| Compound | Symmetry | Method | Band gap of the paramagnetic state from DMFT [eV] | DMFT instantaneous local magnetic moment [μ_B] | Long-lived local magnetic moment (DMFT) [μ_B] |
|---|---|---|---|---|---|
| Co3 Sc1 Ti2 | P4/mmm, #123 | r2SCAN+DMFT at 600 K with a fixed double counting, paramagnetic | 0.0 | 1.584 | 0.35 |